First-principles data

Heusler AlFe2V; BLYP; cell volume: 191.4 Å³; number of atoms in the cell: 16
WSeTe (P-6m2); PBE+D3(BJ); unit cell volume (6 atoms): 131.8 Å³
NbCsS2 (P-6m2); r2SCAN; unit cell volume: 90.57 Å³; number of formula units Z: 1
Tl2InGaSe4 (I-42m); r2SCAN+rVV10; unit cell volume (16 atoms): 430.2 Å³